First-principles data

Calculations on La on Ba's site in Li2Ba2SbAs (P-6m2) (in the growth that favours it most) with r2SCAN+rVV10 with HSE06 band edges (remark: further charges may be stable) yield an energy of formation for net charge +1 with the electron chemical potential at the VBM of -0.58 eV and an energy of formation for net charge -1 with the electron chemical potential at the VBM of 2.31 eV. Calculations on aluminum at the zirconium position (AlZr) in perovskite BaZrS₃ (Pnma) (defect formation energy minimized over growth conditions) with r2SCAN+rVV10 with HSE06 band edges yield a ΔHf (EF = E_VBM + Eg/2) of 1.13 eV. Calculations on orthorhombic Ca1 Cu1 In1 (Pnma) with DFT-r2SCAN yield a plasma frequency of 3.68 eV, an rms Fermi velocity ⟨v_F²⟩^(1/2) of 5.64 ×10⁵ m/s, a ρ0λ product of 21.7 ×10⁻¹⁶ Ω m², a ħω_p,min of 3.09 eV, a largest principal value of ωp of 4.00 eV and a best-axis ρλ of 17.7 ×10⁻¹⁶ Ω m². Calculations on monoclinic Ca3 F3 P1 (P2₁/m) with GAM yield a theoretical smallest direct gap of 0.960 eV.